Computed values

Q: What does DFT (r2SCAN) give for tetragonal HfRh4Zn2Ge (P4/mmm, No. 123)?
A: The bulk modulus is 207 GPa.

Q: What does hybrid DFT (HSE06) give for SrCa2I6 (C2/m)?
A: The calculated band gap is 4.51 eV.

Task: estimate the DFT (r2SCAN) result for ferroelectric orthorhombic HfO2 (-2% biaxial strain in the (100) plane).
Answer: lowest optical phonon at the zone centre (negative if imaginary) 132.2 cm⁻¹, mean lattice thermal conductivity at 300 K 14.06 W/(m K) and mean lattice thermal conductivity at 300 K with a single isotope of each element 14.11 W/(m K)
As measured, unstrained HfO2 (phase not stated) has a thermal conductivity of 1.14 W/(m K) (298 to 698 K).

Task: estimate the r²SCAN+rVV10 result for monoclinic C13H16O3 (P21, No. 4).
Answer: energy above hull 145 meV/atom, cohesive energy 4.82 eV/atom and density 1.35 g/cm³

Task: estimate the DFT (r2SCAN) result for cubic CeAu2Cd (Fm-3m, No. 225).
Answer: states at the Fermi level 0.86 per eV per atom

Q: What does DFT (r2SCAN) give for hexagonal La3RhGa3Si2 (P-62m, No. 189)?
A: The resistivity times mean free path along worst axis is 46.7 ×10⁻¹⁶ Ω m².

Task: estimate the DFT (PBEsol) result for monoclinic ordered Ta5Mo0.5W0.5 (C2/m, No. 12) (-1.5% biaxial strain in the (001) plane).
Answer: lowest optical phonon at the zone centre (negative if imaginary) 78.12 cm⁻¹

Task: estimate the DFT (r2SCAN) result for La2Pt2O7 (Fd-3m).
Answer: calculated band gap 1.25 eV

Task: estimate the r²SCAN shifted to the HSE06 gap result for tetragonal Fr2NbOF5 (I4mm, No. 107).
Answer: onset of direct absorption at 1 per μm 6.39 eV, calculated onset above band gap 0.09 eV, onset of direct absorption at 10 per μm 7.31 eV, direct absorption at 589 nm 0.00 per μm and efficiency of an ideal solar cell 0.5 μm thick by direct absorption 0.0 %

Task: estimate the PET-OMat-S+D3(BJ) (machine-learned potential) result for a sheet of InSbSe (Cm) (2 layers).
Answer: cleavage energy 0.34 J/m2

Task: estimate the DFT (r2SCAN) result for Ti3AlC (Pm-3m) (+2.25% uniaxial strain along [110], other dimensions held).
Answer: lowest optical phonon at the zone centre (negative if imaginary) 209.4 cm⁻¹

Task: estimate the DFT (r2SCAN) result for orthorhombic Mn2AlSi (Pmmm, No. 47).
Answer: unscreened plasma energy of free electrons 3.72 eV, least unscreened plasma energy over polarisations 2.45 eV, lowest plasmon 18.65 eV, sunlight absorbed by an opaque piece 45 %, daylight through a 10 nm film 22 % and width of hyperbolic range 0.04 eV

Q: What does DFT (r2SCAN) give for monoclinic Sc3Ag2Ga4 (C2/m, No. 12)?
A: The states at the Fermi level per eV per atom of its element (Sc 3d) is 1.07, the states at the Fermi level per eV per atom of its element (Ag 4d) is 0.079, the states at the Fermi level per eV per atom of its element (Ga 4s) is 0.029 and the states at the Fermi level per eV per atom of its element (Ga 4p) is 0.22.

Task: estimate the r²SCAN+rVV10 result for MnPd (110) (P4/mmm) on SrGd2O4 (100) (Pnma) (remark: this method failed a lab check: work of separation).
Answer: work of separation 1.10 J/m²

Q: What does HSE06+BSE give for orthorhombic PbSiO4 (C2221, No. 20)?
A: The binding energy of the lowest direct exciton is 0.876 eV and the energy of the lowest bright exciton is 2.442 eV.

Task: estimate the r²SCAN+rVV10 result for monoclinic KEuVSe4 (P21/m, No. 11).
Answer: field gradient Vzz (K) 0.49 ×10²¹ V/m², field gradient's asymmetry (K) 0.74, quadrupole coupling size (K) 0.717 MHz, highest NQR line (K) 0.390 MHz, field gradient Vzz (Eu) 7.32 ×10²¹ V/m² and field gradient's asymmetry (Eu) 0.70

Q: What does r²SCAN+rVV10 give for barium titanate (100) (P4mm) on barium stannate (100) (Pm-3m)?
A: The work of separation is 2.83 J/m², the shortest distance across is 2.07 Å and the interface dipole is -2.55 eV.

Task: estimate the r²SCAN+rVV10 result for gold (111) (Fm-3m) on SrZnF4 (101) (I41/a) (remark: this method failed a lab check: work of separation).
Answer: work of separation 0.573 J/m²

Task: estimate the DFT (r2SCAN) result for Ba2LaNpO6 (P21/c).
Answer: energy above hull 0.0 meV/atom, cohesive energy 6.33 eV/atom, density 7.09 g/cm³ and formation energy with spin-orbit coupling -3.407 eV/atom

Q: What does DFT (r2SCAN) give for Zr2Co21B6 (Fm-3m)?
A: The wavelength (dip in reflectance) is 420 nm and the reflectance (dip in reflectance) is 50 %.

Q: What does hybrid DFT (HSE06) give for Ba3Bi4O12 (Im-3m)?
A: The calculated band gap is 0.00 eV.

Task: estimate the DFT (r2SCAN) result for Mg3In2Sn2 (C2/m).
Answer: states at Fermi level with spin-orbit coupling 0.32 per eV per atom

Q: What does r²SCAN+U give for monoclinic Ag4FeF8 (C2/m, No. 12) (remark: has imaginary modes)?
A: The most imaginary phonon frequency is -34 cm-1.

Task: estimate the r²SCAN + SOC result for holes in monoclinic Cu2ZnSiTeS3 (Cm, No. 8) (remark: The undoped crystal's own electrons and holes change the coefficient by 10 μV/K or more up to 10¹⁸ per cm³ at 900 K, and the second set's often at heavier doping and lower temperature too. Those values hang on the gap, and on giving electrons and holes the same relaxation time. r2SCAN usually makes a gap too narrow. HSE06 gives these bands a gap of 1.84 eV).
Answer: highest power factor over relaxation time (300 K) 20 ×10¹⁰ W/(m K² s), highest power factor over relaxation time (600 K) 37 ×10¹⁰ W/(m K² s) and highest power factor over relaxation time (900 K) 50 ×10¹⁰ W/(m K² s)